DFT results

Compound, Space group, Theory, Remark, Result
Li2DyErS4, P2/m, HSE06 hybrid DFT, 4f levels left out, calculated minimum direct band gap 2.89 eV
Ru2PtAl3, Cmmm, r2SCAN meta-GGA, -, formation energy from the elements -0.95 eV per atom
Mg2ZnAl, Pmmm, r2SCAN meta-GGA, -, Zn 3d electron count per atom (filled states) 10; EF-referenced center of mass of the occupied Zn 3d partial DOS -7.56 eV; Al 3p electron count per atom (filled states) 3.2; EF-referenced center of mass of the occupied Al 3p partial DOS -3.08 eV
ScMn2Pd9, P4/mmm, r2SCAN meta-GGA, -, Sc 3d electron count per atom (filled states) 1.7; EF-referenced center of mass of the occupied Sc 3d partial DOS -2.68 eV; Mn 3d electron count per atom (filled states) 5.4; EF-referenced center of mass of the occupied Mn 3d partial DOS -2.95 eV; Pd 4d electron count per atom (filled states) 9.4; EF-referenced center of mass of the occupied Pd 4d partial DOS -2.71 eV